WTiS₂Se₂ (P3m1) / rev-vdW-DF2 / unit cell volume 118.2 Å³ / number of atoms in the cell 6 / volume per atom 19.70 Å³
Si2TeS3 (Cm) / LDA / unit cell volume 310.0 Å³ / number of formula units Z 2